Calculated properties

At the DFT (r2SCAN) level, cubic ordered Hg₀.₂₅Cd₀.₇₅Te (No. 215) (temperature: 300) shows a largest principal value of the r2SCAN BTE lattice thermal conductivity tensor at 300 K of 1.46 W/m·K, a direction-averaged phonon thermal conductivity of the isotopically pure crystal at 300 K from the Boltzmann transport equation with r2SCAN of 1.46 W/m·K, a τ_4ph⁻¹/τ_tot⁻¹ for heat-carrying modes (r2SCAN-BTE, T = 300 K) of 31.0 %, a thermal-conductivity-weighted median phonon mean free path at 300 K from r2SCAN BTE calculations of 23.3 nm, a κL along a at 300 K (BTE, r2SCAN) of 1.46 W/m·K and a κ_lat,b (300 K, BTE, r2SCAN) of 1.46 W/m·K.